When Zn11I2O18 (P-3) is calculated with r2SCAN meta-GGA, the conventional cell volume is 352.5 Å³, the number of formula units Z is 1 and the volume per atom is 11.37 Å³.

When RbPt4Pb (Cmmm) is calculated with DFT-LDA, the conventional cell volume (12 atoms) is 246.5 Å³ and the volume per atom is 20.54 Å³.